Calculated properties

According to r²SCAN+rVV10, Ca3 La1 Sr2 Te6 [No. 12] has an E_F-referenced center of mass of the occupied Te 5p partial DOS of -3.71 eV.
According to DFT-r2SCAN, Eu3 P4 Pd2 [No. 12] has an E_F-referenced center of mass of the occupied P 3p partial DOS of -3.67 eV.